Calculated properties

matlockite-type PrOCl
functional: DFT-r2SCAN
Froehlich coupling parameter of the electron polaron: 2.24
polaron binding energy E_pol (electron): 101 meV
electron-polaron mass m_pol: 0.80 m₀
mean polar LO phonon energy: 44 meV

CaYCuTe2S [Cmcm]
functional: DFT-r2SCAN
Froehlich coupling parameter of the electron polaron: 1.05
polaron binding energy E_pol (electron): 28 meV
electron-polaron mass m_pol: 0.64 m₀
hole–LO-phonon Fröhlich coupling αh: 0.998
polaron binding energy Ep (holes): 27 meV
polaronic hole mass: 0.58 m₀

CuGeON [Pmc21, orthorhombic]
functional: DFT-r2SCAN
Froehlich coupling parameter of the electron polaron: 0.788
polaron binding energy E_pol (electron): 49 meV
electron-polaron mass m_pol: 0.61 m₀
hole–LO-phonon Fröhlich coupling αh: 1.30
polaron binding energy Ep (holes): 84 meV
polaronic hole mass: 1.6 m₀

SrO2 [C2/c, monoclinic]
functional: DFT-r2SCAN
Froehlich coupling parameter of the electron polaron: 4.06
polaron binding energy E_pol (electron): 201 meV
hole–LO-phonon Fröhlich coupling αh: 6.73
mean polar LO phonon energy: 46 meV

SnGe2F6 [C2/c, monoclinic]
functional: r2SCAN+rVV10 and r2SCAN
Froehlich coupling parameter of the electron polaron: 5.67
hole–LO-phonon Fröhlich coupling αh: 7.69
mean polar LO phonon energy: 35 meV

ordered Sc0.25Al0.75N [Cm, monoclinic]
functional: DFT-r2SCAN
Froehlich coupling parameter of the electron polaron: 0.692
polaron binding energy E_pol (electron): 72 meV
electron-polaron mass m_pol: 0.38 m₀
mean polar LO phonon energy: 104 meV

Ca2ZnBiAs [P21/m, monoclinic]
functional: r2SCAN+rVV10 and r2SCAN
Froehlich coupling parameter of the electron polaron: 0.718
polaron binding energy E_pol (electron): 16 meV
electron-polaron mass m_pol: 0.75 m₀
hole–LO-phonon Fröhlich coupling αh: 0.397
polaron binding energy Ep (holes): 9.0 meV
polaronic hole mass: 0.13 m₀

BeSiAsP [I212121]
functional: DFT-r2SCAN
Froehlich coupling parameter of the electron polaron: 0.107
polaron binding energy E_pol (electron): 6.4 meV
electron-polaron mass m_pol: 0.36 m₀
hole–LO-phonon Fröhlich coupling αh: 0.126
polaron binding energy Ep (holes): 7.6 meV
polaronic hole mass: 0.50 m₀

BaGeV2O8 [C2/m, monoclinic]
functional: DFT-r2SCAN
Froehlich coupling parameter of the electron polaron: 6.79
hole–LO-phonon Fröhlich coupling αh: 5.69
mean polar LO phonon energy: 51 meV

Ca2ZnZrS5 [Cmc21, orthorhombic]
functional: DFT-r2SCAN
Froehlich coupling parameter of the electron polaron: 2.15
polaron binding energy E_pol (electron): 75 meV
electron-polaron mass m_pol: 1.1 m₀
hole–LO-phonon Fröhlich coupling αh: 1.88
polaron binding energy Ep (holes): 66 meV
polaronic hole mass: 0.87 m₀

PdB2S4O16 [P-1]
functional: r2SCAN+rVV10 and r2SCAN
Froehlich coupling parameter of the electron polaron: 10.7
hole–LO-phonon Fröhlich coupling αh: 7.91
mean polar LO phonon energy: 100 meV

KYO2 [R-3m]
functional: DFT-r2SCAN
Froehlich coupling parameter of the electron polaron: 2.77
polaron binding energy E_pol (electron): 183 meV
electron-polaron mass m_pol: 1.3 m₀
hole–LO-phonon Fröhlich coupling αh: 4.40
polaron binding energy Ep (holes): 295 meV
polaronic hole mass: 7.4 m₀

KLiO [Cmce, orthorhombic]
functional: DFT-r2SCAN
Froehlich coupling parameter of the electron polaron: 2.99
polaron binding energy E_pol (electron): 141 meV
electron-polaron mass m_pol: 0.89 m₀
mean polar LO phonon energy: 45 meV

LaCuO3 [Ama2, orthorhombic]
functional: DFT-r2SCAN
Froehlich coupling parameter of the electron polaron: 2.98
polaron binding energy E_pol (electron): 144 meV
electron-polaron mass m_pol: 5.5 m₀
hole–LO-phonon Fröhlich coupling αh: 3.86
polaron binding energy Ep (holes): 189 meV
polaronic hole mass: 13 m₀

KSmP2S6 [P21, monoclinic]
functional: DFT-r2SCAN
Froehlich coupling parameter of the electron polaron: 3.31
polaron binding energy E_pol (electron): 90 meV
electron-polaron mass m_pol: 4.8 m₀
mean polar LO phonon energy: 26 meV

GeO2 [Ama2, orthorhombic]
functional: DFT-r2SCAN
Froehlich coupling parameter of the electron polaron: 1.92
polaron binding energy E_pol (electron): 130 meV
electron-polaron mass m_pol: 0.71 m₀
hole–LO-phonon Fröhlich coupling αh: 7.05
mean polar LO phonon energy: 66 meV